First-principles data

TbGa (space group Cmcm) / DFT (r2SCAN) / net magnetic moment excluding 4f moments 0.25 μB per formula unit / magnetization μ₀M without 4f moments 0.062 T / P(E<sub>F</sub>) in % without 4f magnetic moments 36
TmFe₂Si₂ (space group #139) / DFT (r2SCAN) / net magnetic moment excluding 4f moments 4.97 μB per formula unit / magnetization μ₀M without 4f moments 0.76 T / P(E<sub>F</sub>) in % without 4f magnetic moments 7